| crystal | space group | system | functional | remark | result |
|---|---|---|---|---|---|
| Cr2Na2NpS6 | #12 | - | r2SCAN | - | NN Cr–S separation 2.43 Å; NN Np–S separation 2.66 Å; NN Na–S separation 2.80 Å |
| MoSSe | #164 | holes in the valence band | r²SCAN + spin-orbit coupling | The undoped crystal's own electrons and holes change the coefficient by 10 μV/K or more up to 10¹⁹ per cm³ at 900 K, and the second set's often at heavier doping and lower temperature too. Those values hang on the gap, and on giving electrons and holes the same relaxation time. r2SCAN usually makes a gap too narrow. HSE06 gives these bands a gap of 1.26 eV | Seebeck coefficient at 300 K and a carrier concentration of 1e+18 cm⁻³ 496 μV K⁻¹; Seebeck coefficient at 300 K and a carrier concentration of 1e+19 cm⁻³ 300 μV K⁻¹; Seebeck coefficient at 300 K and a carrier concentration of 1e+20 cm⁻³ 124 μV K⁻¹; Seebeck coefficient at 300 K and a carrier concentration of 1e+21 cm⁻³ 17 μV K⁻¹ |
| MgLa2Pt3Zn4 | C222 | Hg substituting for Zn (site 1 of 3), 1 in 12 | PBEsol | - | DOS near EF (about ±0.4 eV) 0.509 states/eV per atom |
| Cu3S3Sb | #19 | n-type carriers | r²SCAN + spin-orbit coupling | The undoped crystal's own electrons and holes change the coefficient by 10 μV/K or more up to 10¹⁸ per cm³ at 900 K, and the second set's often at heavier doping and lower temperature too. Those values hang on the gap, and on giving electrons and holes the same relaxation time. r2SCAN usually makes a gap too narrow. HSE06 gives these bands a gap of 1.93 eV | Seebeck coefficient at 900 K and a carrier concentration of 1e+18 cm⁻³ -666 μV K⁻¹; Seebeck coefficient at 900 K and a carrier concentration of 1e+19 cm⁻³ -531 μV K⁻¹; Seebeck coefficient at 900 K and a carrier concentration of 1e+20 cm⁻³ -334 μV K⁻¹; Seebeck coefficient at 900 K and a carrier concentration of 1e+21 cm⁻³ -143 μV K⁻¹ |
| SrAgBiTe3 | P21/m | - | r²SCAN+rVV10 | - | electron effective mass 0.28 m₀ |
| Au3Cu4 | #139 | - | r2SCAN | - | absorptive part of the interband relative permittivity at 3 eV 6.4; absorptive part of the interband relative permittivity at 5 eV 5.0 |
| In4Sr | #12 | - | r2SCAN | - | ρ 6.38 g/cm^3 |
| BrCl | #63 | - | r²SCAN+rVV10 | - | shear modulus of elasticity 7.5 GPa; Young's modulus 18.8 GPa; transverse contraction ratio 0.26; ρ 3.41 g/cm^3; bulk modulus −V(∂P/∂V) 11.8 GPa; AU 1.2 |